Within r2SCAN meta-GGA, SrLa2YRu (P4/mmm) is found to have an average interband dielectric loss factor ε″ over the 800–2500 nm band of 32.
Ta8Cu3S24 (Pm, #6) was studied in r2SCAN meta-GGA, where its cell volume per atom equals 20 Å^3/atom.
Within Meep, on r²SCAN, Sr3Na (Pm-3m, #221) is found to have an extinction ratio of the wire grid at 365 nm of 4.0 dB and an optical transmission through the wire-grid polarizer (WGP) at 365 nm of 42 %.
Within r²SCAN+U, CrKRb2F6 (I4/m, #87) is found to have a me* in the ab plane of 18 m_0 and an electron effective mass along c of 4.0 m_0.